compound; symmetry; case; functional; remark; thermopower at 300 K for a doping level of 1e+18 cm⁻³ [μV/K]; thermopower at 300 K for a doping level of 1e+19 cm⁻³ [μV/K]; thermopower at 300 K for a doping level of 1e+20 cm⁻³ [μV/K]; thermopower at 300 K for a doping level of 1e+21 cm⁻³ [μV/K]
Bi3O3S; R-3, No. 148; electrons; r2SCAN + spin-orbit coupling; The undoped crystal's own electrons and holes change the coefficient by 10 μV/K or more up to 10²¹ per cm³ at 300 K, up to 10²¹ at 600 K and up to 10²¹ at 900 K, and the second set's often at heavier doping and lower temperature too. Those values, of which some even have their sign reversed, hang on the overlap, and on giving electrons and holes the same relaxation time. r2SCAN can close a real gap. HSE06 gives these bands no gap; 5; 4; 2; -13